compound & space group & theory & result \\
\hline
tetragonal SrPd2Al2 & #139 & DFT (PBEsol) & volume of the conventional unit cell (10 atoms) 197.1 Å³; volume per atom 19.71 Å³ \\
Ba2Am(BO3)2 & C2/m & DFT (r2SCAN) & volume of the conventional unit cell 324.9 Å³; number of atoms in the cell 22 \\
CuCoO2 delafossite & - & DFT (PBE) & volume of the conventional unit cell (hexagonal axes, Z = 3) 121.3 Å³ \\
CaYTeSe & R3m & PET-OMat-S (machine-learned potential) & volume of the conventional unit cell (hexagonal axes) 332.7 Å³; number of atoms in the cell 12 \\